Calculations on CuV2S4 (Fd-3m) with BEEF-vdW yield a formation enthalpy of -0.77 eV per atom. With r²SCAN+U, we obtain for TlScPuBr$_{6}$ (P$\bar{3}$1c) an energy above the hull (EAH) of 38 meV atom⁻¹ and a calculated density of 4.89 g/cc. Calculations on HfNi$_{6}$Al (P4/mmm) with r2SCAN yield an Im ε$_{inter}$ at ħω = 0.5 eV of 22, an Im ε$_{inter}$ at ħω = 0.75 eV of 32, an Im ε$_{inter}$ at ħω = 1 eV of 38, an Im ε$_{inter}$ at ħω = 1.25 eV of 43, an Im ε$_{inter}$ at ħω = 1.5 eV of 45 and an Im ε$_{inter}$ at ħω = 2 eV of 34. With r²SCAN+SOC, we obtain for CB electrons in HgBeS$_{2}$ (I$\bar{4}$2d) a Seebeck coefficient at 600 K and a carrier concentration of 1e+18 cm⁻³ of -411 μV/K, a Seebeck coefficient at 600 K and a carrier concentration of 1e+19 cm⁻³ of -221 μV/K and a Seebeck coefficient at 600 K and a carrier concentration of 1e+20 cm⁻³ of -79 μV/K. With r2SCAN, we obtain for La4Mg5Ge6 (Cmc21) a N(E$_{F}$) of 0.083 per eV per atom. With r²SCAN with HSE06 band edges, we obtain for a vanadium-on-Lu antisite defect in zircon-type lutetium orthovanadate (in the growth that favours it most) a defect formation enthalpy with the Fermi energy at midgap of 1.21 eV. With r2SCAN, we obtain for AgIrS$_{2}$ (P2$_{1}$/m) an elastic tensor component C$_{44}$ of 10.0 GPa, an elastic tensor component C$_{55}$ of 10.2 GPa, an elastic tensor component C$_{66}$ of 51.1 GPa, an elastic tensor component C$_{15}$ of 1.2 GPa, an elastic tensor component C$_{25}$ of -1.3 GPa and an elastic tensor component C$_{35}$ of 0.2 GPa. Calculations on Nb$_{2}$CuAl$_{3}$ (P6$_{3}$/mmc) with r2SCAN yield a calculated density of 6.06 g/cc, an energy above the convex hull of competing phases of -71 meV atom⁻¹, an E$_{coh}$ of 5.07 eV per atom and a N(E$_{F}$) of 0.22 per eV per atom. With r²SCAN+rVV10, we obtain for trigonal cesium antimony chloride (P$\bar{3}$m1) a minimum Sb–Cl interatomic distance of 2.51 Å and a minimum Cs–Cl interatomic distance of 3.70 Å. With r2SCAN, we obtain for Mg$_{7}$In$_{3}$ (C2/m) (remark: metallic, and in good metals electrons carry most of the heat) a Pugh's ductility index (B/G) of 2.05, a speed of sound (longitudinal) of 4.41 km s⁻¹, a transverse sound velocity of 2.40 km s⁻¹, an average acoustic velocity of 2.67 km s⁻¹, a T$_{D}$ of 283 K and a κ$_{min}$ of 0.65 W m⁻¹ K⁻¹. Calculations on Na$_{2}$LiRhH$_{6}$ (P$\bar{3}$m1) (+1.6% biaxial strain in the (0001) plane) with AM05 yield a lowest optical phonon frequency at Γ (imaginary shown as negative) of 108.1 cm^-1. Calculations on CoNiPdPt (I-4m2) with r2SCAN yield a minimum Co–Pd interatomic distance of 2.61 Å, a minimum Co–Pt interatomic distance of 2.61 Å and a minimum Ni–Pd interatomic distance of 2.61 Å. With r²SCAN+SOC, we obtain for electrons in CrB-type SrGe (Cmcm) (remark: The undoped crystal's own electrons and holes change the coefficient by 10 μV/K or more up to 10²¹ per cm³ at 300 K, up to 10²¹ at 600 K and up to 10²¹ at 900 K, and the second set's often at heavier doping and lower temperature too. Those values hang on the overlap, and on giving electrons and holes the same relaxation time. r2SCAN can close a real gap) a Seebeck coefficient at 300 K and a carrier concentration of 1e+18 cm⁻³ of -3 μV/K, a Seebeck coefficient at 300 K and a carrier concentration of 1e+19 cm⁻³ of -3 μV/K, a Seebeck coefficient at 300 K and a carrier concentration of 1e+20 cm⁻³ of -3 μV/K and a Seebeck coefficient at 300 K and a carrier concentration of 1e+21 cm⁻³ of -5 μV/K. With r²SCAN+rVV10, we obtain for LaRhSb (I41md) an Im ε$_{inter}$ at ħω = 3 eV of 9.4 and an Im ε$_{inter}$ at ħω = 5 eV of 8.0. With r2SCAN, we obtain for ruthenium monohydride (RuH) (Fm$\bar{3}$m) (remark: metallic, and in good metals electrons carry most of the heat) a Pugh's ductility index (B/G) of 1.67, a speed of sound (longitudinal) of 7.03 km s⁻¹, a transverse sound velocity of 4.06 km s⁻¹, an average acoustic velocity of 4.50 km s⁻¹, a T$_{D}$ of 676 K and a κ$_{min}$ of 2.1 W m⁻¹ K⁻¹. With r²SCAN+rVV10, we obtain for CuAl$_{5}$Te$_{8}$ (C2) (at 600 K) a phononic part of the thermal conductivity for heat flow along the crystallographic a axis of 2.5 W m⁻¹ K⁻¹, a LTC along the b-axis of 2.6 W m⁻¹ K⁻¹ and a κ$_{lat}$ (c axis) of 2.6 W m⁻¹ K⁻¹.